Simulation summary

Within HSE06 hybrid DFT, Na4AgBr5 (Immm) is found to have a calculated least direct gap of 4.08 eV and a calculated band gap with spin-orbit coupling of 3.74 eV.
Within a dielectric-dependent hybrid+SOC, the interface of β-(InxGa1−x)2O3 (x = 0.125) with β-AlInxGa1−xO3 (x = 0.25), strained to β-Ga2O3 (001) (remark: this method failed a lab check: barrier for holes) is found to have a hole barrier from the first layer into the second of 0.143 eV.